DFT results

1. Zr5FeRu4 [P4/mmm]: DFT-r2SCAN largest sphere-integrated spin magnetic moment 1.50 Bohr magnetons
2. Sc2CoGa2 [C2/m]: DFT-r2SCAN largest sphere-integrated spin magnetic moment 0.83 Bohr magnetons
3. FrAgPaS3 [Cmcm]: r2SCAN+rVV10 largest sphere-integrated spin magnetic moment 0.95 Bohr magnetons
4. CuSbO3F [P-1]: r2SCAN+U largest sphere-integrated spin magnetic moment 0.71 Bohr magnetons
5. CaCo2(P2O7)2 [P1]: r2SCAN+U largest sphere-integrated spin magnetic moment 3.07 Bohr magnetons
6. AgCoIrF6 [P-31c]: r2SCAN+U largest sphere-integrated spin magnetic moment 2.65 Bohr magnetons
7. Pb2MnWO6 [Fm-3m]: r2SCAN+U largest sphere-integrated spin magnetic moment 4.19 Bohr magnetons
8. Y4P2Se [R-3m]: r2SCAN+rVV10 largest sphere-integrated spin magnetic moment 0.10 Bohr magnetons
9. BaZnFeF7 [P21/c]: r2SCAN+U largest sphere-integrated spin magnetic moment 4.04 Bohr magnetons, E(best non-AM order) − E(best AM order) -0.6 meV per magnetic atom
10. Mn2FeF6 [P42/mnm]: r2SCAN+U largest sphere-integrated spin magnetic moment 4.24 Bohr magnetons, average spin splitting in the highest 1 eV of occupied states 0.055 eV, splitting between spin-up and spin-down bands averaged over the bottom 1 eV of empty states 0.020 eV, E(best non-AM order) − E(best AM order) 3.7 meV per magnetic atom
11. MoP4O12 [C2/c]: r2SCAN+U largest sphere-integrated spin magnetic moment 1.14 Bohr magnetons, average spin splitting in the highest 1 eV of occupied states 0.007 eV, splitting between spin-up and spin-down bands averaged over the bottom 1 eV of empty states 0.009 eV, E(best non-AM order) − E(best AM order) 0.0 meV per magnetic atom
12. La2NiO3F2 [Cccm]: r2SCAN+U largest sphere-integrated spin magnetic moment 1.67 Bohr magnetons, average spin splitting in the highest 1 eV of occupied states 0.016 eV, splitting between spin-up and spin-down bands averaged over the bottom 1 eV of empty states 0.022 eV, E(best non-AM order) − E(best AM order) -0.2 meV per magnetic atom